## U2BiN2 (space group I4/mmm)
LDA results
total magnetic moment: 3.00 μB/formula unit

## Gd4GaSbS9 (space group Aea2)
LAK results
remark: in its own antiferromagnetic order
magnetic moment per formula unit: 0.00 μB

## MnGa2Al (space group Fm-3m)
revPBE results
remark: not the ground state
magnetic moment: 3.77 μB per formula unit

## SnGeSi$_2$ (space group I$\bar{4}$2d)
r²SCAN+rVV10 results
total magnetic moment: 0.00 μB per formula unit

## MnCoNi6 (space group Pmm2)
r²SCAN results
remark: another spin order may be lower
magnetic moment: 9.64 μB/formula unit

## BaMgWF$_7$ (space group P2$_1$/c)
r²SCAN+U results
net magnetic moment: 0.00 μB/formula unit

## Cs3Mn2Fe4As6 (space group Immm)
r²SCAN results
magnetic moment per formula unit: 0.00 μB

## Ba$_3$Lu$_2$YInO$_9$ (space group R3)
r²SCAN results
total magnetic moment: 0.00 μB per formula unit

## HfCuAg2 (space group P4/nmm)
r²SCAN results
remark: the magnetic order is undecided
net moment per formula unit: 0.53 μB

## BaNdON (space group P4/nmm)
r²SCAN results
remark: 4f moments left out
net magnetic moment: 0.00 μB/formula unit

## Ag$_8$AlAs$_7$Se$_{16}$ (space group P$\bar{1}$)
r²SCANh results
total magnetic moment: 0.00 μB/formula unit

## TiMnAs$_2$ (space group P$\bar{3}$m1)
r²SCAN results
total spin moment: 4.21 μB per formula unit

## CoFe$_7$B$_4$ (space group Amm2)
r²SCAN results
remark: another spin order may be lower
net magnetic moment: 17.01 μB/formula unit

## Ca$_2$PdH$_6$ (space group Fm$\bar{3}$m)
r²SCAN results
magnetic moment per formula unit: 0.00 μB

## CaIr$_2$P$_2$ (space group I4/mmm)
r²SCAN results
total spin moment: 0.00 μB per formula unit

## Mg$_{15}$CdTe$_{32}$ (space group R$\bar{3}$)
HSEsol results
magnetic moment: 0.00 μB per formula unit

## MoFeCuIn (space group P4mm)
PBE results
remark: another spin order may be lower
magnetic moment: 2.13 μB/formula unit

## KCu3MnS4 (space group P-43m)
optB86b-vdW results
remark: another spin order may be lower
magnetic moment: 3.00 μB per formula unit

## BaLaAl$_4$ (space group F$\bar{4}$3m)
r²SCAN results
M$_{tot}$ per f.u.: 0.00 Bohr magnetons

## FeCo$_2$ (space group C2/m)
PBEsol results
magnetic moment: 6.02 μB per formula unit

## CdMnSSe (space group Cm)
PBE results
remark: another spin order may be lower
magnetic moment: 5.0 μB per formula unit

## MgTh2N3 (space group Immm)
r²SCAN results
magnetic moment: 0.00 μB per formula unit

## K$_2$In$_2$V$_2$O$_7$ (space group P1)
PBE+U results
remark: another spin order may be lower
M$_{tot}$ per f.u.: 4.00 Bohr magnetons

## La3ScAlS7 (space group P63)
r²SCAN results
remark: the magnetic order is undecided
magnetic moment per formula unit: 0.57 μB

## Bi$_2$RuAlO$_6$ (space group I4/m)
PBEsol results
remark: another spin order may be lower
net magnetic moment: 1.04 μB/formula unit

## Zr$_3$Ni$_7$B$_2$ (space group R$\bar{3}$m)
r²SCAN results
net moment: 2.11 μB/formula unit

## TaCrB (space group Pnma)
r²SCAN results
magnetic moment per formula unit: 0.00 μB

## Tl$_2$Sr(SeO$_4$)$_2$ (space group R$\bar{3}$m)
r²SCAN results
total magnetic moment per formula unit: 0.00 μB

## PbNi$_{37}$O$_{38}$ (space group R$\bar{3}$)
r²SCAN+U results
total spin moment: 2.00 μB/formula unit

## CdGaAsS (space group Pmm2)
r²SCAN results
total magnetic moment: 0.00 μB/formula unit

## YGaI (space group P$\bar{3}$m1)
r²SCAN+rVV10 results
net magnetic moment: 0.00 μB/formula unit

## Cu$_7$InCr$_8$O$_{32}$ (space group P$\bar{1}$)
r²SCANh results
total magnetic moment per formula unit: 6.00 μB